HSE06 gives K2SnF6 (space group #164) a calculated band gap of 7.86 eV. r2SCAN+rVV10 predicts that RbHgUCl6 (space group P-31c) has a formation energy of -1.82 eV atom⁻¹.